compound  space group  experiment  theory  result
hexagonal Ti5Sn3S  P63/mcm, hexagonal  -  DFT (r2SCAN)  convex hull distance ΔE_hull 0.0 meV/atom; atomization energy per atom 4.72 eV per atom; DOS at E_F 0.61 per eV per atom; γ_band 12.96 mJ/(mol K²); ρ_calc 6.49 g/cm^3; E_form (SOC) -0.706 eV per atom
Sc2InN3  Pmmm  -  PET-OMAD-S (machine-learned potential)  lowest zone-centre optic mode frequency (negative when imaginary) 110.1 cm⁻¹; average linear CTE at 300 K 9.600 ppm/K; average Grüneisen parameter at 300 K 1.949; heat capacity at 300 K under constant pressure 121.26 J/(mol K); entropy (298.15 K) 114.90 J/(mol K)
bismuthinite (Bi2S3)  Pnma, orthorhombic  standard entropy 47.9 cal/(mol K) (bismuthinite, 298 K)  r2SCAN+rVV10  entropy of lattice vibrations at 50 K 33.5 J/(mol K); entropy of lattice vibrations at 100 K 77.0 J/(mol K); entropy of lattice vibrations at 200 K 144.5 J/(mol K); entropy of lattice vibrations at 298 K 190.0 J/(mol K); entropy of lattice vibrations at 600 K 274.5 J/(mol K); entropy of lattice vibrations at 1000 K 337.5 J/(mol K)
monoclinic CaHf3Zr2N6  C2/m, monoclinic  -  DFT (r2SCAN)  convex hull distance ΔE_hull 32 meV/atom; atomization energy per atom 6.99 eV per atom; DOS at E_F 0.19 per eV per atom; γ_band 5.3 mJ/(mol K²); ρ_calc 9.61 g/cm^3; E_form (SOC) -1.884 eV per atom
orthorhombic Sr2Pt3Si  Pmm2, orthorhombic  -  DFT (r2SCAN)  convex hull distance ΔE_hull 105 meV/atom; atomization energy per atom 5.13 eV per atom; DOS at E_F 0.39 per eV per atom; γ_band 5.58 mJ/(mol K²); ρ_calc 9.33 g/cm^3; E_form (SOC) -0.879 eV per atom
CaIrIn2  Pnma  -  DFT (r2SCAN)  convex hull distance ΔE_hull 0.0 meV/atom; atomization energy per atom 4.06 eV per atom; DOS at E_F 0.28 per eV per atom; γ_band 2.68 mJ/(mol K²); ρ_calc 8.55 g/cm^3; E_form (SOC) -0.552 eV per atom
hexagonal La3CrAl3Ge2  P-62m, hexagonal  -  DFT (r2SCAN)  convex hull distance ΔE_hull 44 meV/atom; atomization energy per atom 4.39 eV per atom; DOS at E_F 0.22 per eV per atom; γ_band 4.77 mJ/(mol K²); ρ_calc 5.60 g/cm^3
hexagonal CaRh3Ga2  P6/mmm, hexagonal  -  ab initio molecular dynamics (r2SCAN, at a learned potential's melting point)  enthalpy of fusion from ab initio molecular dynamics 156.6 kJ/mol; volume change on melting 2.7 %; mean atomic volume of the crystal at the computed melting point from first-principles molecular dynamics 18.10 Å3/atom; mass density of the liquid phase from first-principles molecular dynamics at the computed melting point 7.27 g/cm^3; mean atomic D_liq at the calculated T_m (ab initio MD) 1.4 10⁻⁵ cm²/s; electronic density of states at the Fermi energy, N(E_F), in the molten state at the predicted melting temperature (ab initio MD) 0.66 per eV and atom